Calculations on Ag$_{5}$Au$_{5}$Ga$_{2}$ [C2/m] with DFT (r2SCAN) yield a plasma frequency of 6.63 eV, a rms Fermi velocity of 10.6 ×10⁵ m/s, a resistivity times mean free path of 12.2 ×10⁻¹⁶ Ω m², a lowest plasma frequency of 5.95 eV, a highest plasma frequency of 6.98 eV and a resistivity times mean free path along best axis of 11.0 ×10⁻¹⁶ Ω m².

With DFT (r2SCAN), we obtain for CuPS$_{3}$ [C2/m] a nearest neighbours (P–S) of 2.01 Å and a nearest neighbours (Cu–S) of 2.33 Å.

With r2SCAN+D3(BJ), we obtain for 3R-NbSe2 [R3m] (remark: doubtful: two programs disagree under rVV10) a lattice constant c of 19.15 Å. When NbSe2 (R3m) is measured, a = 3.45, c = 18.88 Å (3R, phase reported at Nb excess x about 0.11).

With hybrid DFT (HSE06), we obtain for CrF$_{3}$·3H$_{2}$O [R3m] a computed least direct gap of 5.88 eV.

With r2SCAN+D3(BJ), we obtain for C$_{20}$H$_{28}$O$_{4}$ [P$\bar{1}$] a volume of 8.2 Å³ per atom.

Calculations on TiPt$_{2}$S$_{2}$Se$_{4}$ [P3m1] with GFN1-xTB (tight binding) (remark: doubtful: it relaxed to a cell whose proportions differ from the given one's by over 8%) yield a lowest optical phonon at the zone centre (negative if imaginary) of -44.75 cm⁻¹.

With DFT (r2SCAN), we obtain for ordered Mg$_{0.5}$Hg$_{0.5}$S [I$\bar{4}$2d] a distance to the next valence band of 0.00 eV.

With r2SCAN-L, we obtain for BaYCuNiO$_{5}$ [P4mm] a formation energy of -2.16 eV per atom.

Calculations on CeGdPt$_{6}$ [P4/mmm] with DFT (r2SCAN) yield an electrons per atom (filled shells, Gd 4f) of 7.1, a band centre from the Fermi level (filled shells, Gd 4f) of -4.27 eV, an electrons per atom (filled shells, Pt 5d) of 8.9 and a band centre from the Fermi level (filled shells, Pt 5d) of -3.11 eV.

Calculations on Zr12Al3N4 [Pmm2] with DFT (r2SCAN) yield a formation energy of -1.01 eV per atom.

Calculations on RbKSiSe3 [C2/m] with r2SCAN+rVV10 yield a volume of 31.3 Å³ per atom.

Calculations on BaCa$_{3}$Ti$_{4}$O$_{12}$ [I4mm] with HSE06, on the structure from r2SCANh yield an electronic permittivity in HSE06 of 4.46.